DFT results

- triclinic CaY7Mn7ThO24 in P1: r2SCANh unit cell volume 467.2 Å³, number of atoms in the cell 40